First-principles data

compound & space group & functional & result \\
\hline
Fe$_2$Ni$_2$Al & R-3m & optB86b-vdW & V/N 11.5 Å³ per atom \\
K2TeBr4 & I4/mmm & r2SCAN+rVV10 & energy above the hull (EAH) 45 meV per atom; cohesive energy (E$_{coh}$) 2.73 eV per atom; crystallographic density D$_x$ 3.62 g/cm3; E$_{form}$ (SOC) -1.261 eV per atom \\